Simulation summary

formula  symmetry  system  method  remark  result
3R-WSe2  -  Se-on-W antisite (Se_W)  r²SCAN+rVV10 with HSE06 band edges  -  zero-phonon line for electron capture in charge state 0 0.79 eV; lattice relaxation energy for electron capture by the 0 charge state 0.04 eV; peak photon energy emitted if electron capture by the 0 charge state is radiative 0.76 eV; emission linewidth at 300 K for electron capture by the 0 charge state 0.10 eV
MgHg3Se4  P-43m  Ni replacing Mg (Ni_Mg)  r²SCAN+rVV10 with HSE06 band edges  -  zero-phonon line for electron capture in charge state +1 0.54 eV; lattice relaxation energy for electron capture by the +1 charge state 0.23 eV; average phonon energy for electron capture in charge state +1 18 meV; Huang–Rhys factor S (lower bound, electron capture, q = +1) 12.9; classical activation energy for non-radiative electron capture by a centre of charge +1 0.11 eV; peak photon energy emitted if electron capture by the +1 charge state is radiative 0.31 eV
WMoSe4  P-6m2  F replacing Se (F_Se), Wyckoff position 2i (2/3, 1/3, 0.37)  r²SCAN+rVV10 with HSE06 band edges  -  zero-phonon line for electron capture in charge state +1 0.89 eV; lattice relaxation energy for electron capture by the +1 charge state 0.29 eV; average phonon energy for electron capture in charge state +1 24 meV; Huang–Rhys factor S (lower bound, electron capture, q = +1) 12.4; classical activation energy for non-radiative electron capture by a centre of charge +1 0.30 eV; peak photon energy emitted if electron capture by the +1 charge state is radiative 0.60 eV
BaGeSiS4  P2_1/m  missing Si atom (V_Si)  r²SCAN+rVV10 with HSE06 band edges  -  zero-phonon line for electron capture in charge state -1 1.79 eV; lattice relaxation energy for electron capture by the -1 charge state 0.80 eV; average phonon energy for electron capture in charge state -1 30 meV; Huang–Rhys factor S (lower bound, electron capture, q = -1) 26.5; classical activation energy for non-radiative electron capture by a centre of charge -1 0.31 eV; peak photon energy emitted if electron capture by the -1 charge state is radiative 1.00 eV
Ca2Ge3O8  C2/m  Ca-on-Ge antisite (Ca_Ge), 4h site at (0, 0.26, 0.5)  r²SCAN with HSE06 band edges  further charges may be stable  zero-phonon line for electron capture in charge state -1 3.06 eV; lattice relaxation energy for electron capture by the -1 charge state 1.35 eV; average phonon energy for electron capture in charge state -1 64 meV; Huang–Rhys factor S (lower bound, electron capture, q = -1) 21.2; classical activation energy for non-radiative electron capture by a centre of charge -1 0.53 eV; peak photon energy emitted if electron capture by the -1 charge state is radiative 1.70 eV
K4Er3ScO8  R-3m  missing O atom (V_O), 18h site at (0.16, 0.84, 0.56)  r²SCAN with HSE06 band edges  further charges may be stable  zero-phonon line for electron capture in charge state +2 2.80 eV; lattice relaxation energy for electron capture by the +2 charge state 0.95 eV; average phonon energy for electron capture in charge state +2 48 meV; Huang–Rhys factor S (lower bound, electron capture, q = +2) 19.8; classical activation energy for non-radiative electron capture by a centre of charge +2 0.89 eV; peak photon energy emitted if electron capture by the +2 charge state is radiative 1.85 eV
YScO3  P6_3cm  missing Y atom (V_Y), Wyckoff position 4b at (1/3, 2/3, 0.04)  r²SCAN with HSE06 band edges  -  zero-phonon line for electron capture in charge state -2 3.12 eV; lattice relaxation energy for electron capture by the -2 charge state 1.21 eV; average phonon energy for electron capture in charge state -2 54 meV; Huang–Rhys factor S (lower bound, electron capture, q = -2) 22.3; classical activation energy for non-radiative electron capture by a centre of charge -2 0.76 eV; peak photon energy emitted if electron capture by the -2 charge state is radiative 1.91 eV
NaYRuH6  F-43m  Co replacing Ru (Co_Ru)  r²SCAN with HSE06 band edges  further charges may be stable  no-phonon line energy for hole trapping by the defect in charge state 0 3.12 eV; d_FC (hole capture, initial charge state 0) 0.65 eV; mean phonon energy ħω for hole capture at q = 0 135 meV; classical hole capture barrier (q = 0) 2.38 eV; emission peak energy for radiative hole capture in charge state 0 2.48 eV
Cu6Hg3As4S12  R3  Se replacing As (Se_As), at (0.17, 0.12, 0.99) on the 9b Wyckoff position  r²SCAN with HSE06 band edges  further charges may be stable  no-phonon line energy for hole trapping by the defect in charge state -1 0.69 eV; d_FC (hole capture, initial charge state -1) 0.20 eV; mean phonon energy ħω for hole capture at q = -1 17 meV; classical hole capture barrier (q = -1) 0.32 eV; emission peak energy for radiative hole capture in charge state -1 0.50 eV; PL band width W(300 K) for hole capture by the -1 state 0.24 eV
Zr2WO4(PO4)2  Pbcn  F replacing O (F_O), 8d site (0.03, 0.17, 0.42)  r²SCAN with HSE06 band edges  further charges may be stable  no-phonon line energy for hole trapping by the defect in charge state 0 3.88 eV; d_FC (hole capture, initial charge state 0) 1.19 eV; mean phonon energy ħω for hole capture at q = 0 93 meV; lower bound on the electron–phonon coupling strength (Huang–Rhys S) for hole capture at defect charge 0 12.8; classical hole capture barrier (q = 0) 1.52 eV; emission peak energy for radiative hole capture in charge state 0 2.69 eV
delafossite LaCuO2  -  N replacing O (N_O)  r²SCAN with HSE06 band edges  -  zero-phonon line for electron capture in charge state 0 2.16 eV
Ba3Y2O6  I4/mmm  Zr replacing Y (Zr_Y)  r²SCAN with HSE06 band edges  -  no-phonon line energy for hole trapping by the defect in charge state 0 3.48 eV; d_FC (hole capture, initial charge state 0) 0.80 eV; mean phonon energy ħω for hole capture at q = 0 54 meV; classical hole capture barrier (q = 0) 2.25 eV; emission peak energy for radiative hole capture in charge state 0 2.68 eV; PL band width W(300 K) for hole capture by the 0 state 0.55 eV
MoSeS  P-3m1  F replacing Se (F_Se)  r²SCAN+rVV10 with HSE06 band edges  -  zero-phonon line for electron capture in charge state +1 0.89 eV; lattice relaxation energy for electron capture by the +1 charge state 0.31 eV; average phonon energy for electron capture in charge state +1 24 meV; Huang–Rhys factor S (lower bound, electron capture, q = +1) 13.2; classical activation energy for non-radiative electron capture by a centre of charge +1 0.27 eV; peak photon energy emitted if electron capture by the +1 charge state is radiative 0.58 eV
KSrCoH6  F-43m  missing H atom (V_H)  r²SCAN with HSE06 band edges  -  zero-phonon line for electron capture in charge state +1 2.25 eV; lattice relaxation energy for electron capture by the +1 charge state 0.84 eV; average phonon energy for electron capture in charge state +1 139 meV; classical activation energy for non-radiative electron capture by a centre of charge +1 0.60 eV; peak photon energy emitted if electron capture by the +1 charge state is radiative 1.41 eV
BaAl(BO3)F2  P-62c  missing F atom (V_F)  r²SCAN with HSE06 band edges  further charges may be stable  no-phonon line energy for hole trapping by the defect in charge state 0 6.02 eV; d_FC (hole capture, initial charge state 0) 1.86 eV; mean phonon energy ħω for hole capture at q = 0 61 meV; lower bound on the electron–phonon coupling strength (Huang–Rhys S) for hole capture at defect charge 0 30.7; classical hole capture barrier (q = 0) 2.32 eV; emission peak energy for radiative hole capture in charge state 0 4.16 eV
α-Bi2Mo3O12  -  Cl replacing O (Cl_O), Wyckoff position 4e at (0.38, 0.21, 0.43)  r²SCAN with HSE06 band edges  further charges may be stable  no-phonon line energy for hole trapping by the defect in charge state 0 2.86 eV; d_FC (hole capture, initial charge state 0) 0.89 eV; mean phonon energy ħω for hole capture at q = 0 67 meV; classical hole capture barrier (q = 0) 1.08 eV; emission peak energy for radiative hole capture in charge state 0 1.96 eV; PL band width W(300 K) for hole capture by the 0 state 0.62 eV
In6MoO12  R-3  C on O's site, site 18f at 0.02 0.18 0.88  r²SCAN with HSE06 band edges  -  no-phonon line energy for hole trapping by the defect in charge state +3 2.84 eV; d_FC (hole capture, initial charge state +3) 1.01 eV; mean phonon energy ħω for hole capture at q = +3 72 meV; lower bound on the electron–phonon coupling strength (Huang–Rhys S) for hole capture at defect charge +3 14.1; classical hole capture barrier (q = +3) 0.83 eV; emission peak energy for radiative hole capture in charge state +3 1.83 eV
NaLi2CuBr4  I-42m  missing Br atom (V_Br)  r²SCAN+rVV10 with HSE06 band edges  further charges may be stable  no-phonon line energy for hole trapping by the defect in charge state -1 2.56 eV; emission peak energy for radiative hole capture in charge state -1 1.50 eV
wurtzite ZnS  -  interstitial Zn (Zn_i)  r²SCAN with HSE06 band edges  further charges may be stable  no-phonon line energy for hole trapping by the defect in charge state +1 1.89 eV; d_FC (hole capture, initial charge state +1) 0.53 eV; mean phonon energy ħω for hole capture at q = +1 33 meV; lower bound on the electron–phonon coupling strength (Huang–Rhys S) for hole capture at defect charge +1 16.1; classical hole capture barrier (q = +1) 0.87 eV; emission peak energy for radiative hole capture in charge state +1 1.36 eV
Ca6Sb2AsP  P2_1/c  missing P atom (V_P)  r²SCAN+rVV10 with HSE06 band edges  further charges may be stable  zero-phonon line for electron capture in charge state +2 0.92 eV; lattice relaxation energy for electron capture by the +2 charge state 0.36 eV; average phonon energy for electron capture in charge state +2 21 meV; Huang–Rhys factor S (lower bound, electron capture, q = +2) 16.8; classical activation energy for non-radiative electron capture by a centre of charge +2 0.22 eV; peak photon energy emitted if electron capture by the +2 charge state is radiative 0.56 eV
Mg2Zn3SeS4  I-4m2  Li on Zn's site, site 4e at 0 0 0.41  r²SCAN with HSE06 band edges  -  zero-phonon line for electron capture in charge state 0 2.94 eV; lattice relaxation energy for electron capture by the 0 charge state 0.52 eV; average phonon energy for electron capture in charge state 0 30 meV; Huang–Rhys factor S (lower bound, electron capture, q = 0) 17.3; classical activation energy for non-radiative electron capture by a centre of charge 0 2.81 eV; peak photon energy emitted if electron capture by the 0 charge state is radiative 2.42 eV
Pd<sub>3</sub>Se<sub>8</sub>Ta<sub>2</sub>  No. 55  erbium at the palladium position, Wyckoff position 4g (0.14, 0.28, 0)  r²SCAN with HSE06 band edges  -  no-phonon line energy for hole trapping by the defect in charge state 0 0.83 eV; d_FC (hole capture, initial charge state 0) 0.19 eV; mean phonon energy ħω for hole capture at q = 0 16 meV; lower bound on the electron–phonon coupling strength (Huang–Rhys S) for hole capture at defect charge 0 11.9; classical hole capture barrier (q = 0) 0.52 eV; emission peak energy for radiative hole capture in charge state 0 0.63 eV
MgHgS2  P3m1  Mg vacancy  r²SCAN with HSE06 band edges  further charges may be stable  zero-phonon line for electron capture in charge state -1 0.92 eV; lattice relaxation energy for electron capture by the -1 charge state 0.58 eV; average phonon energy for electron capture in charge state -1 27 meV; Huang–Rhys factor S (lower bound, electron capture, q = -1) 21.2; classical activation energy for non-radiative electron capture by a centre of charge -1 0.05 eV
Li3NbO4  I-43m  Mg on Li's site  r²SCAN with HSE06 band edges  further charges may be stable  no-phonon line energy for hole trapping by the defect in charge state 0 4.31 eV; d_FC (hole capture, initial charge state 0) 1.03 eV; mean phonon energy ħω for hole capture at q = 0 76 meV; lower bound on the electron–phonon coupling strength (Huang–Rhys S) for hole capture at defect charge 0 13.5; classical hole capture barrier (q = 0) 2.61 eV; emission peak energy for radiative hole capture in charge state 0 3.28 eV
KNaTe  Pnma  Nd replacing Na (Nd_Na)  r²SCAN+rVV10 with HSE06 band edges  further charges may be stable  no-phonon line energy for hole trapping by the defect in charge state +1 2.08 eV; d_FC (hole capture, initial charge state +1) 0.42 eV; mean phonon energy ħω for hole capture at q = +1 17 meV; lower bound on the electron–phonon coupling strength (Huang–Rhys S) for hole capture at defect charge +1 25.1; classical hole capture barrier (q = +1) 1.62 eV; emission peak energy for radiative hole capture in charge state +1 1.66 eV
hexagonal Li2O2  -  F replacing O (F_O)  r²SCAN with HSE06 band edges  further charges may be stable  zero-phonon line for electron capture in charge state 0 2.85 eV; average phonon energy for electron capture in charge state 0 65 meV
H-type La2Si2O7  -  Al replacing Si (Al_Si), 2i position, fractional coordinates 0.16, 0.19, 0.41  r²SCAN with HSE06 band edges  -  zero-phonon line for electron capture in charge state 0 5.45 eV; lattice relaxation energy for electron capture by the 0 charge state 1.29 eV; average phonon energy for electron capture in charge state 0 56 meV; Huang–Rhys factor S (lower bound, electron capture, q = 0) 22.9; classical activation energy for non-radiative electron capture by a centre of charge 0 3.35 eV; peak photon energy emitted if electron capture by the 0 charge state is radiative 4.16 eV
YCuW2O8  P-1  Co replacing Cu (Co_Cu)  r²SCAN with HSE06 band edges  further charges may be stable  no-phonon line energy for hole trapping by the defect in charge state 0 1.45 eV; d_FC (hole capture, initial charge state 0) 0.60 eV; mean phonon energy ħω for hole capture at q = 0 54 meV; classical hole capture barrier (q = 0) 0.30 eV; emission peak energy for radiative hole capture in charge state 0 0.85 eV; PL band width W(300 K) for hole capture by the 0 state 0.48 eV
ZnTe  F-43m  Zr replacing Zn (Zr_Zn)  DD-RSH-CAM  -  no-phonon line energy for hole trapping by the defect in charge state 0 1.60 eV; d_FC (hole capture, initial charge state 0) 0.17 eV; mean phonon energy ħω for hole capture at q = 0 21 meV; lower bound on the electron–phonon coupling strength (Huang–Rhys S) for hole capture at defect charge 0 8.2; classical hole capture barrier (q = 0) 3.05 eV; emission peak energy for radiative hole capture in charge state 0 1.43 eV
Sr3AlP3  Cmce  C replacing P (C_P), 8f lattice site located at 0, 0.21, 0.4  r²SCAN+rVV10 with HSE06 band edges  -  zero-phonon line for electron capture in charge state 0 1.06 eV; lattice relaxation energy for electron capture by the 0 charge state 0.41 eV; average phonon energy for electron capture in charge state 0 38 meV; Huang–Rhys factor S (lower bound, electron capture, q = 0) 10.9; classical activation energy for non-radiative electron capture by a centre of charge 0 0.26 eV; peak photon energy emitted if electron capture by the 0 charge state is radiative 0.65 eV
Ag3HfF7  Cm  Sc replacing Hf (Sc_Hf)  r²SCAN with HSE06 band edges  further charges may be stable; Its formation energy is below zero at every Fermi level, so either the crystal takes up this defect in bulk, or a competing phase that would limit it isn't listed  zero-phonon line for electron capture in charge state 0 1.45 eV; lattice relaxation energy for electron capture by the 0 charge state 1.32 eV; average phonon energy for electron capture in charge state 0 42 meV; classical activation energy for non-radiative electron capture by a centre of charge 0 0.00 eV
Na₂LuMoO₄(PO₄)  #73  holmium-on-sodium substitution  r²SCAN with HSE06 band edges  further charges may be stable  no-phonon line energy for hole trapping by the defect in charge state +1 4.28 eV; d_FC (hole capture, initial charge state +1) 1.69 eV; mean phonon energy ħω for hole capture at q = +1 60 meV; classical hole capture barrier (q = +1) 0.99 eV; emission peak energy for radiative hole capture in charge state +1 2.58 eV; PL band width W(300 K) for hole capture by the +1 state 0.83 eV